Computed values

Crystal & Space group & Method & Remark & Magnetic moment per formula unit [μB] \\
\hline
Ba2SrRuO6 & I4/m & vdW-DF2 & not the ground state & 2.00 \\
tetragonal CaCu$_4$Al$_8$ & I4/mmm & r2SCAN+rVV10 & - & 0.00 \\
orthorhombic AgRh$_3$NiPt$_4$ & Fmm2 & HSE06 & another spin order may be lower & 7.14 \\
CoPdNi & P3m1 & r²SCAN & another spin order may be lower & 3.01 \\
tetragonal BaSe$_3$ (barium triselenide) & P$\bar{4}$2$_1$m & vdW-DF-cx & - & 0.00 \\
monoclinic Sn$_5$O$_6$ & P2$_1$/c & r²SCAN & - & 0.00 \\
Sn3Te2Se & P-3m1 & r2SCAN+rVV10 & - & 0.00 \\
rhombohedral Gd$_2$Ir$_3$Ga & R$\bar{3}$m & HSE06 & other calculations of this phase find no net moment & 14.15 \\
cubic Ni$_4$SnSiO$_8$ & F$\bar{4}$3m & PBEsol+SOC & another spin order may be lower & 7.99 \\
cubic Hf$_3$Al$_3$N & Fd$\bar{3}$m & r²SCAN & - & 0.00 \\
tetragonal Zr$_2$Nb$_5$Zn & P4/mmm & r²SCAN & - & 0.00 \\
monoclinic Na$_3$Ag$_3$CuCl$_8$ & C2/m & r2SCAN+U & - & 0.00 \\
La2TeI2 & R-3m & r2SCAN+rVV10 & - & 0.00 \\
rock-salt YBi & Fm-3m & r²SCAN & - & 0.00 \\
monoclinic Ba$_2$B$_6$O$_{11}$ & Pm & r²SCAN & - & 0.00 \\
orthorhombic BaBi$_2$Te$_4$ & Pnma & r2SCAN+rVV10 & - & 0.00 \\
calcite-type magnesium carbonate & - & HSE06 & - & 0.00 \\
ThPtAl3 & I4mm & r²SCAN & - & 0.00 \\
orthorhombic SrPt & Cmcm & r2SCAN+rVV10 & - & 0.00 \\
Sr2YbNbO6 & P21/c & r2SCAN+rVV10 & the magnetic order is undecided & 1.0 \\
Tl2HgSb2Te5 & R3m & r2SCAN+rVV10 & - & 0.00 \\
VNi3Te8 & C2/m & rVV10 & another spin order may be lower & 1.85 \\
orthorhombic LiMoSiO$_4$ & Cmcm & r2SCAN+U & - & 0.00 \\
Mg4CdTe5 & P3m1 & HSEsol & - & 0.00 \\
U6Ni3Cu3Sb8 & C2 & r²SCAN & - & 15.0 \\
Y2Te2Se & P-3m1 & HSE06+D3 & - & 0.00 \\
CeReH9 & P63/mmc & r²SCAN & - & 1.92 \\
monoclinic Fe(NH$_3$)$_3$F$_3$ & P2$_1$/c & r2SCAN+U+rVV10 & - & 0.00 \\
tetragonal Ni$_5$Hg$_2$GaC$_2$ & P4/mbm & PBE & - & 0.00 \\
tetragonal SrLa$_2$Zn & P4mm & r²SCAN & - & 0.00 \\
orthorhombic P$_4$S & Amm2 & r²SCAN & - & 0.00 \\
monoclinic CaI$_2$·2H$_2$O & C2/m & r2SCAN+rVV10 & - & 0.00 \\